Formula; Symmetry; Theory; Result
rhombohedral PtHfSe2S2; R-3m; r2SCAN+D4; "unit cell volume (hexagonal axes) 416.5 Å³; number of formula units Z 3; volume per atom 23.14 Å³"
monoclinic Sn3SeTe2; C2/m; DFT-r2SCAN; "conventional cell volume 734.0 Å³; number of atoms in the cell 24"
tetragonal Ta5W4; I4/mmm; DFT-r2SCAN; "unit-cell volume 305.3 Å³; number of atoms in the cell 18; volume per atom 16.96 Å³"
ScTiPt; P-62m; DFT-PBEsol; "unit-cell volume 162.9 Å³; number of formula units Z 3"